Simulation summary

YIr deposited on 3C-SiC(110)
functional: r2SCAN
interface energy per unit area: 1.65 J/m²

TiRu deposited on AlGaN2(0001)
functional: r2SCAN
interface energy per unit area: 1.05 J/m²

Au5Sn deposited on 4H-SiC(000-1)
functional: r2SCAN
interface energy per unit area: 1.20 J/m²

ScPt on 6H-SiC(000-1)
functional: r2SCAN
interface energy per unit area: 1.46 J/m²

Pd2B deposited on AlGaN2(000-1)
functional: r2SCAN
interface energy per unit area: 1.79 J/m²

HfSi2 deposited on 4H-SiC(0001)
functional: r2SCAN
interface energy per unit area: 1.75 J/m²

ZrSi on BeTe(001)
functional: r2SCAN
interface energy per unit area: 1.14 J/m²

ErAu deposited on 6H-SiC(0001)
functional: r2SCAN
interface energy per unit area: 1.38 J/m²

TiNi deposited on InAs(110)
functional: r2SCAN
interface energy per unit area: 0.50 J/m²

RhGe on ZnTe(001)
functional: r2SCAN
interface energy per unit area: 1.21 J/m²

PdTe2 on β-Ga2O3(100)
functional: r2SCAN
interface energy per unit area: 0.99 J/m²

ErPt3 deposited on GaN(000-1)
functional: r2SCAN
interface energy per unit area: 1.00 J/m²

ErAs on 4H-SiC(000-1)
functional: r2SCAN
interface energy per unit area: 2.32 J/m²

TiSi deposited on SiGe(110)
functional: r2SCAN
interface energy per unit area: 1.53 J/m²

In on Ge(110)
functional: r2SCAN
interface energy per unit area: 0.40 J/m²

HfPt3 deposited on GaP(100)
functional: r2SCAN
interface energy per unit area: 1.22 J/m²

CoSi2 deposited on InGaP2(110)
functional: r2SCAN
interface energy per unit area: 1.43 J/m²

Zr5Pb3 deposited on β-Ga2O3(-201)
functional: r2SCAN
interface energy per unit area: -3.81 J/m²

PtPb4 deposited on O-terminated diamond(100)
functional: r2SCAN
interface energy per unit area: -1.77 J/m²

ZrAg deposited on Si(110)
functional: r2SCAN
interface energy per unit area: -0.23 J/m²

YCu2 deposited on c-BN(001)
functional: r2SCAN
interface energy per unit area: 3.07 J/m²

BaSi deposited on Si(100), with segregated B
functional: r2SCAN
interface energy per unit area: 0.54 J/m²

Zr5Si3 deposited on Si(111), with segregated P
functional: r2SCAN
interface energy per unit area: 0.20 J/m²

AuCu on 6H-SiC(0001)
functional: r2SCAN
interface energy per unit area: 1.66 J/m²